Formula	Space group	Method	Result
K2CrSe3	C2/c	r2SCAN+rVV10	Curie temperature 60 K; mean field temperature 228 K; Curie Weiss temperature 228 K; magnon bandwidth 118 meV; spin wave stiffness 65 meV Å²; exchange stiffness 0.31 pJ/m
monoclinic Sr2RhHfO6	C2/m	DFT (r2SCAN)	Curie temperature 245 K; mean field temperature 317 K; Curie Weiss temperature 317 K; magnon bandwidth 227 meV
orthorhombic Cs2VBr5Cl	Fmm2	r2SCAN+U+rVV10	Curie temperature 2.0 K; mean field temperature 2.8 K; Curie Weiss temperature 2.8 K; magnon bandwidth 3.6 meV; spin wave stiffness 11 meV Å²; exchange stiffness 0.02 pJ/m
monoclinic LiSr3MoO6	C2/c	r2SCAN+U	Curie temperature 9.1 K; mean field temperature 14 K; Curie Weiss temperature 14 K; magnon bandwidth 16 meV; spin wave stiffness 27 meV Å²; exchange stiffness 0.07 pJ/m